cubic TlAs in F$\bar{4}$3m, no. 216 | DFT (PBE) | cell volume: 255.0 Å³ | number of formula units Z: 4
monoclinic AlTl$_4$InSb$_6$ in Cm, no. 8 | DFT (PBE) | cell volume: 887.7 Å³ | number of atoms in the cell: 24 | volume per atom: 36.99 Å³